First-principles data

We ran r2SCAN on Mg6PtCu5 in Cmmm and found that its occupation n_5d per Pt atom is 9.5, its centre of gravity of the occupied Pt 5d states with respect to the Fermi energy is -3.41 eV, its occupation n_3d per Cu atom is 9.9 and its centre of gravity of the occupied Cu 3d states with respect to the Fermi energy is -3.13 eV.

When FeZrTe in F-43m (at 300 K) is calculated with r2SCAN, the third- to second-order force ratio F_3/F_2 in percent at classical thermal displacements is 12, the percentage share of four-phonon interactions in the scattering of heat-conducting phonons is 4 and the percentage of lattice thermal conductivity from wave-like tunnelling is 1.

When Ba2UMnS6 in Fm-3m is calculated with r2SCAN, the Hill shear modulus is 29.35 GPa, the polycrystalline Young's modulus (Hill) is 76.02 GPa, the C11 is 108.2 GPa, the C12 is 38.55 GPa, the C44 is 26.19 GPa and the largest normal-mode wavenumber at the simulation cell's Brillouin-zone center is 389.6 cm-1.

When Cu2Hf3 in I4/mmm is calculated with r2SCAN, the modulus of rigidity (G) is 57.3 GPa, the modulus of elasticity is 149 GPa, the Poisson's ratio is 0.30, the crystallographic density D_x is 12.4 g/cm³, the bulk modulus (K) is 125 GPa and the A^U is 0.44.

We ran r2SCAN on CaPd5Si3 in Pnma and found that its worst-axis resistivity scaling figure of merit ρ_0 × λ is 36.0 ×10⁻¹⁶ Ω m².

We ran r²SCAN shifted to the HSE06 gap on Y2(CN2)3 in R-3c and found that its photon energy at which the direct absorption coefficient reaches 1 μm⁻¹ is 5.32 eV, its theoretical energy difference ΔE (absorption onset minus band gap) is 0.09 eV, its photon energy at which the direct absorption coefficient reaches 10 μm⁻¹ is 5.32 eV, its linear absorption coefficient (direct transitions, 589 nm) is 0.00 per μm and its ideal solar cell efficiency for a 0.5 μm thick absorber with direct absorption only is 0.0 %.

When the rhombohedral AgInO2 (01-12)/cubic RbCl (100) heterojunction is calculated with r²SCAN+rVV10 with HSE06 band edges, the VBO (film − the substrate) is 1.85 eV and the CBO (film − the substrate) is -2.82 eV.

We ran r²SCAN+U on B3CrO9Sr3 in R-3 and found that its 300 K effective density of valence-band states N_V is 1.1e+21 cm^-3, its VB1–VB2 splitting in the spin channel of the VBM is 0.00 eV and its E_VBM − E_VBM(opposite spin) is 0.64 eV.

When hexagonal dinickel silicide is calculated with r2SCAN, the Ni–Si nearest-neighbor distance is 2.23 Å and the d_NN(Ni–Ni) is 2.46 Å.

We ran r2SCAN on CaGa5PdPt in Imm2 and found that its heat of formation is -0.60 eV per atom.

When CuNb3O8 in P21/c is calculated with r²SCAN + SOC (remark: The undoped crystal's own electrons and holes change the coefficient by 10 μV/K or more up to 10¹⁹ per cm³ at 600 K and up to 10²⁰ at 900 K, and the second set's often at heavier doping and lower temperature too. Those values, of which some even have their sign reversed, hang on the gap, and on giving electrons and holes the same relaxation time. r2SCAN usually makes a gap too narrow. HSE06 gives these bands a gap of 1.76 eV; The holes are so heavy that they may hop rather than move in bands, which the calculation assumes), the intrinsic S(600 K) along the σ_max axis is -251 uV/K, the intrinsic S(900 K) along the σ_max axis is -220 uV/K, the zero-doping Seebeck coefficient at 600 K in the second most conductive principal direction is 253 uV/K and the zero-doping Seebeck coefficient at 900 K in the second most conductive principal direction is 106 uV/K.

When Ba6Sr3Ir in Cmcm is calculated with r2SCAN, the Ba–Ir nearest-neighbor distance is 2.98 Å, the Sr–Ir nearest-neighbor distance is 2.99 Å and the Ba–Sr nearest-neighbor distance is 4.22 Å.